Q: What does r2SCAN+rVV10 give for monoclinic K4Sc3SbS8 (space group C2/m, monoclinic)?
A: The total spin moment is 0.00 μB per formula unit.

Task: estimate the r²SCAN result for rhombohedral Bi2SeS2 (space group R-3m, rhombohedral).
Answer: total spin moment 0.00 μB per formula unit

Q: What does r2SCAN+rVV10 give for hexagonal MgMn6SnGe5 (space group P-6m2, hexagonal) (remark: another spin order may be lower)?
A: The total spin moment is 14.77 μB per formula unit.

Q: What does r²SCAN give for GaSi3P (space group Cc)?
A: The total spin moment is 0.00 μB per formula unit.

Task: estimate the r2SCAN+rVV10 result for monoclinic Cu2PtCl6 (space group P2_1/c, monoclinic).
Answer: total spin moment 0.00 μB per formula unit

Task: estimate the HSE06 result for rhombohedral SrTi2ZrO6 (space group R32, rhombohedral) (remark: another spin order may be lower).
Answer: total spin moment 2.0 μB per formula unit

Task: estimate the PBE result for HfV3O8 (space group Immm) (remark: another spin order may be lower).
Answer: total spin moment 3.0 μB per formula unit

Task: estimate the r2SCAN+rVV10 result for Be2Sn2SbP3 (space group C2).
Answer: total spin moment 0.00 μB per formula unit

Q: What does r²SCAN give for Li2BaAg (space group P4/nmm)?
A: The total spin moment is 0.00 μB per formula unit.

Task: estimate the r²SCAN result for triclinic Ba6Y3Cu9O20 (space group P-1, triclinic).
Answer: total spin moment 0.17 μB per formula unit

Task: estimate the r²SCAN result for tetragonal TiNbAs (space group I4/mmm, tetragonal).
Answer: total spin moment 0.00 μB per formula unit

Q: What does r²SCAN give for orthorhombic NbTcCo (space group Imma, orthorhombic)?
A: The total spin moment is 0.00 μB per formula unit.

Task: estimate the r²SCAN result for monoclinic Cu3ZnO4 (space group Cm, monoclinic).
Answer: total spin moment 0.20 μB per formula unit

Task: estimate the r2SCAN+D4 result for orthorhombic Zn2TeCl2 (space group P2_12_12_1, orthorhombic).
Answer: total spin moment 0.00 μB per formula unit

Q: What does r²SCAN give for monoclinic FeTaO4 (iron(III) tantalate) (space group P2/c, monoclinic) (remark: other calculations of this phase find no net moment)?
A: The total spin moment is 5.00 μB per formula unit.

Task: estimate the r2SCAN+D4 result for triclinic Hg9O8F2 (space group P-1, triclinic).
Answer: total spin moment 0.00 μB per formula unit